Simulation summary

crystal	space group	system	theory	remark	result	lab value
Sr2Au4ZnAl3	C222	Ag substituting for Au (site 1 of 3), 1 in 12	r2SCAN	-	substitution energy 0.85 eV	-
La2Zn2O5	Pnma	(100) surface, ending in 2 O over O, from the bulk band edges	HSE06	-	surface ionization energy 5.19 eV	-
tetragonal Fe5Al4Si	#123	-	PET-OMat-S (machine-learned potential)	-	formation energy -0.38 eV/atom	-
ScRu6As4	P-6m2	-	r2SCAN	-	elastic constant (C11) 360 GPa; elastic constant (C12) 152 GPa; elastic constant (C13) 168 GPa; elastic constant (C33) 307 GPa; elastic constant (C44) 98.8 GPa	-
monoclinic Sr4Cu2O7	#12	-	r2SCAN+U	-	net magnetic moment 0.00 μB/atom	-
cubic Mo3Ag	#223	-	MACE-MPA-0 (machine-learned potential)	-	lowest optical phonon at the zone centre (negative if imaginary) 73.15 cm⁻¹	-
orthorhombic InAlO3	#62	at 600 K	r2SCAN	-	frequency below which heat is carried (50%) 79 cm-1; frequency below which heat is carried (90%) 403 cm-1	-
rhombohedral Ba2MgSbO6	#166	-	r2SCAN	-	magnetisation 0.081 T; spin polarisation at Fermi level -100 %	-
cubic Cs2MgVF6	#225	-	HSE06	-	calculated band gap 4.91 eV	-
bixbyite In2O3	-	Mg_In–Zn_In pair	r2SCAN	the host may rearrange around Mg_In–Zn_In(+1)	transition level above valence band (+1/0) 0.23 eV	-
Hf2TiCrN4	Imma	Imma order with 62% unlike pairs	PBEsol+DMFT	-	largest lasting moment of a d shell in the paramagnet 1.612 μB; largest instantaneous moment of a d shell 2.281 μB; mass enhancement of the quasiparticles 3.072	-
Y3In4Ge	I4/mcm	-	r2SCAN	-	states at the Fermi level 0.47 per eV per atom	-
La3Ni4Si4	Immm	-	r2SCAN	-	mean interband ε2 from 800 to 2500 nm 31	-
rutile GeO2	-	F_O–V_Ge pair	PBE0	the host may rearrange around F_O–v_Ge(0); F_O–v_Ge can rearrange into a lower defect; the host may rearrange around v_Ge(-1); v_Ge can rearrange into a lower defect	binding energy (positive if they attract) (F_O(+1) + v_Ge(-1) → F_O–v_Ge(0)) 1.83 eV	-
monoclinic NaAcCoO4	#11	-	HSE06	-	calculated band gap 3.15 eV	-
GaAlSe3	Cc	at 300 K	r2SCAN+rVV10	-	median free path (heat carriers) 88 nm; median speed (heat carriers) 2.2 km/s; median lifetime (heat carriers) 37 ps	-
monoclinic CrS	-	-	rVV10	-	spin moment of Cr 2.99 μB	ordered moment = 3.4 μB (monoclinic, for Cr, neutron diffraction)
tetragonal LiLuS2(001)	#141	8.1 Å film	N12	doubtful: it includes the strain energy of another functional's geometry	surface energy 0.52 J/m2	-
orthorhombic Ti5Au2Si2	#64	-	r2SCAN	-	interband ε2 (3 eV) 11; interband ε2 (5 eV) 9.3	-
Cs2RbInSb2	Ibam	-	r2SCAN+rVV10	-	energy above hull 0.0 meV/atom; cohesive energy 2.38 eV/atom; density 4.47 g/cm³; formation energy with spin-orbit coupling -0.614 eV/atom	-
trigonal BiMgPaO6	#149	-	r2SCAN	-	electron density of states mass 2.1 m_e; effective density of conduction states at 300 K 7.8e+19 per cm³; distance to the next conduction band 1.20 eV; hole mass 2.0 m_e; hole density of states mass 7.5 m_e; effective density of valence states at 300 K 5.1e+20 per cm³	-
Mg30NiCrO32	P4/mmm	-	r2SCAN+U	-	net magnetic moment 0.09 μB/atom	-
orthorhombic Cs4RbBr5	#71	-	r2SCAN+rVV10	-	bulk over shear modulus 2.40; longitudinal sound speed 2.43 km/s; transverse sound speed 1.26 km/s; mean sound speed 1.41 km/s; Debye temperature 117 K; minimum lattice thermal conductivity 0.22 W/(m K)	-
glassy hafnium aluminum oxide (Hf0.82Al0.18O1.91)	-	-	r2SCAN+rVV10	a learned potential made the glass; this method failed its lab check; its conductivities tend to be low	Allen-Feldman thermal conductivity (100 K) 0.400 W/(m K); Allen-Feldman thermal conductivity (150 K) 0.565 W/(m K); Allen-Feldman thermal conductivity (200 K) 0.696 W/(m K); Allen-Feldman thermal conductivity (250 K) 0.793 W/(m K); Allen-Feldman thermal conductivity (400 K) 0.956 W/(m K); Allen-Feldman thermal conductivity (500 K) 1.01 W/(m K)	-
orthorhombic NH3BH3	-	-	r2SCAN+rVV10	-	hole mass (along b) 1.3 m_e; hole mass (along a) 2.7 m_e; hole mass (along c) 3.5 m_e	-
tetragonal ZnIn2SnAs4	#121	neutral V_Sn defect, Sn-rich	r2SCAN+rVV10	ends as As on Sn's site beside a vacancy of As	formation energy 2.44 eV	-
hexagonal Ti2P	#189	-	r2SCAN	-	plasma energy 2.3 eV; root mean square Fermi speed 0.20 ×10⁶ m/s; states of both spins at Fermi level 0.70 per eV per atom; electron phonon coupling lambda 0.67; transport electron phonon coupling 0.64; phonon energy below which half of the transport coupling lies 24 meV	-
Sc2PdPt3Si4	P-4m2	-	r2SCAN	-	interband ε2 (3 eV) 14; interband ε2 (5 eV) 6.7	-
monoclinic SrLaCrSnO6	#7	-	r2SCAN+U	-	magnetisation 0.28 T	-
Rb2SeCl4I2	I4/mmm	-	r2SCAN	doubtful	hole mass (harmonic mean over directions) 1.786 m_e	-
Ba3Fe3NbSi2O14	P321	-	r2SCAN+U	-	mean on site force constant (Ba) 100 N/m; mean on site force constant (Fe) 325 N/m; mean on site force constant (Nb) 404 N/m; mean on site force constant (Si) 711 N/m; mean on site force constant (O) 240 N/m	-
rutile-type SiO2	-	-	r2SCAN	-	density 4.27 g/cm³; energy above competing phases 143 meV/atom; cohesive energy 6.33 eV/atom	density = 4.3 g/cm³ (stishovite), cohesive energy = 1809.7 kJ/mol, or 6.252 eV per atom (stishovite, 298 K, enthalpy of atomisation from thermochemical data)